rhombohedral Ni4AgPdSn2 intermetallic [R3m, rhombohedral]
functional: PET-OMat-S (machine-learned potential)
unit cell volume (hexagonal axes, Z = 3): 352.0 Å³
volume per atom: 14.67 Å³